MS-B86bl run on Cr3 N1 in P6_322 finished: DOS near E_F (about ±0.2 eV) = 0.917 states/eV per atom
rMS-RPBEl run on Ti3Co2Cu in P4/mmm finished: DOS near E_F (about ±0.2 eV) = 1.182 states/eV per atom
DFT-LDA run on Zr4PbCdC2 in P-6m2 finished: DOS near E_F (about ±0.2 eV) = 0.516 states/eV per atom
GGA-PBEsol run on Nb2 Ta1, (001) film, thickness ≈ 10 Å, V substituted for the outermost Nb finished: DOS near E_F (about ±0.2 eV) = 1.266 states/eV per atom
v2-sregTM run on Pt3 Se1 in Cmcm, at 12 GPa finished: DOS near E_F (about ±0.2 eV) = 0.664 states/eV per atom
TM run on Cu1 Ta3 in Pm-3n, using the Ta3Au cell parameters finished: DOS near E_F (about ±0.2 eV) = 1.496 states/eV per atom
GGA-PBEsol run on Hf3Zr3GaBi2 in P-62m, +4.5% biaxial strain in the (11-20) plane, other dimensions held finished: DOS near E_F (about ±0.2 eV) = 0.408 states/eV per atom, strain energy per atom = 61.79 meV per atom, mean in-plane stress (negative in compression) = 9.106 GPa
HSE run on Cu1 Ir1 in R-3m finished: DOS near E_F (about ±0.2 eV) = 0.771 states/eV per atom, average Fermi velocity = 4.371 10⁵ m/s, G_H = 99.21 GPa, E_VRH = 262.7 GPa, single-crystal elastic constant C11 = 475.8 GPa, single-crystal elastic constant C12 = 198.3 GPa
v2-sregTM run on Ge2 Ir2 U1 in I4/mmm, (001) biaxial strain, ε = +1% (remark: not the ground state) finished: DOS near E_F (about ±0.2 eV) = 1.022 states/eV per atom, near-E_F spin polarization = 55.97 %, maximum local spin moment = 2.271 μB
BEEF-vdW run on Co1 Ru1 Sc1 Zr1 in F-43m, (1 1 0) slab, film 6.7 angstroms in thickness (remark: doubtful) finished: DOS near E_F (about ±0.2 eV) = 1.003 states/eV per atom
r²SCAN run on MoSi2C3 in Imm2 finished: DOS near E_F (about ±0.2 eV) = 0.350 states/eV per atom
WC run on rock-salt yttrium monoselenide finished: DOS near E_F (about ±0.2 eV) = 0.493 states/eV per atom, average Fermi velocity = 8.481 10⁵ m/s
r²SCAN run on Ag1 Cu4 Pt4 Ti1 in Pmmm, (100) biaxial strain, ε = -1.5% finished: DOS near E_F (about ±0.2 eV) = 0.456 states/eV per atom, strain energy per atom = 4.292 meV per atom, mean in-plane stress (negative in compression) = -3.332 GPa
HSE run on Ta2RhSi2 in P4/mbm finished: DOS near E_F (about ±0.2 eV) = 0.419 states/eV per atom
r²SCAN run on Pt2 Te1 in P6_3/mmc, +4.5% uniaxial deformation along [1-100] finished: DOS near E_F (about ±0.2 eV) = 0.485 states/eV per atom, strain energy per atom = 12.01 meV per atom, uniaxial tensile stress (negative in compression) = 4.559 GPa
vdW-DF3-opt2 run on BaPdP in P63/mmc finished: DOS near E_F (about ±0.2 eV) = 0.672 states/eV per atom